We ran Boltzmann transport at a constant relaxation time (r2SCAN's bands fitted to HSE06's, with spin-orbit coupling) on TiNbMoSb2Te5 in No. 8 (temperature: 600, bands: hse06, doping: 21) and found that its thermoelectric power for 10²¹ electrons/cm³ at 600 K assuming a constant relaxation time is -121 μV K⁻¹, its inertial (conductivity) effective mass at 10²¹ electrons/cm³ and 600 K is 2.45 m₀, its N_v*K* at 600 K for an electron density of 10²¹ cm⁻³ is 0.9, its power factor S²σ at optimal electron doping at 600 K for a relaxation time of 10 fs is 20.3 μW/(cm K²), its peak thermoelectric power factor (PF) for electrons along the most favorable axis at 600 K with a constant relaxation time of 10 fs is 22.2 μW/(cm K²) and its best-to-worst-axis S²σ ratio at 600 K, at the electron concentration that maximises the best-axis S²σ is 1.2.